crystal & space group & functional & E$_{BP}$ − E$_{VBM}$ [eV] \\
\hline
wurtzite AlN & P63mc & an estimate of the branch point (r2SCAN) & 2.76 \\